Calculated properties

r²SCAN predicts that Ba₂Zn₃ in P3̄m1, No. 164 (remark: doubtful) has a c-axis Drude plasma frequency of 2.509 eV and a ρ × λ parallel to the c axis of 28.03 10⁻¹⁶ Ω m². PBEsol gives Pt3Rh in P-6m2 (on the lattice of Pt3Au) a c-axis Drude plasma frequency of 4.477 eV, a ⟨ρλ⟩ (orientational average) of 5.263 10⁻¹⁶ Ω m², a basal-plane ρλ of 4.257 10⁻¹⁶ Ω m² and a ρ × λ parallel to the c axis of 9.984 10⁻¹⁶ Ω m².